Task: estimate the r2SCAN+rVV10 result for AgBr4Cl (P-1).
Answer: energy above hull 70 meV/atom, cohesive energy 1.90 eV/atom and density 4.39 g/cm³

Q: What does DFT-r2SCAN give for orthorhombic Mg2SrO3 (Immm, orthorhombic)?
A: The energy above hull is 70 meV/atom, the cohesive energy is 5.19 eV/atom and the density is 4.18 g/cm³.

Q: What does DFT-r2SCAN give for monoclinic MnAgSe2 (Pm, monoclinic)?
A: The energy above hull is 37 meV/atom, the cohesive energy is 3.29 eV/atom and the density is 6.05 g/cm³.

Q: What does r2SCAN+U give for monoclinic Np3AcRb4O12 (C2/m, monoclinic)?
A: The energy above hull is 29 meV/atom and the density is 7.17 g/cm³.

Task: estimate the r2SCAN+rVV10 result for triclinic C7H13ClOPdS (P-1, triclinic).
Answer: energy above hull 133 meV/atom, cohesive energy 4.24 eV/atom and density 2.12 g/cm³

Task: estimate the r2SCAN+rVV10 result for Sr3Pr2UP6 (C2/m) (remark: 4f levels left out).
Answer: energy above hull 32 meV/atom, density 5.04 g/cm³ and formation energy with spin-orbit coupling -1.422 eV/atom

Task: estimate the DFT-r2SCAN result for monoclinic SrVO6P (P21/c, monoclinic).
Answer: energy above hull 0.0 meV/atom, cohesive energy 5.81 eV/atom and density 3.86 g/cm³

Task: estimate the DFT-r2SCAN result for orthorhombic AlEuF5 (Immm, orthorhombic).
Answer: energy above hull 57 meV/atom, cohesive energy 5.38 eV/atom and density 4.33 g/cm³

Task: estimate the r2SCAN+rVV10 result for trigonal Sr3PoSe2 (P-3m1, trigonal).
Answer: energy above hull 25 meV/atom, cohesive energy 4.43 eV/atom, density 5.25 g/cm³ and formation energy with spin-orbit coupling -2.117 eV/atom

Task: estimate the r2SCAN+rVV10 result for orthorhombic GaNaCs2P2 (Ibam, orthorhombic).
Answer: energy above hull 0.0 meV/atom, cohesive energy 2.76 eV/atom and density 4.07 g/cm³
When GaNaCs2P2 (phase not stated) is measured, the density is 4.01 g/cm³ (orthorhombic, X-ray density).

Task: estimate the r2SCAN+rVV10 result for triclinic C20H8F6O6 (P-1, triclinic).
Answer: energy above hull 408 meV/atom, cohesive energy 5.33 eV/atom and density 1.77 g/cm³

Task: estimate the r2SCAN+rVV10 result for rhombohedral CeCsS2 (R-3m, rhombohedral).
Answer: energy above hull 0.0 meV/atom, cohesive energy 4.95 eV/atom and density 4.44 g/cm³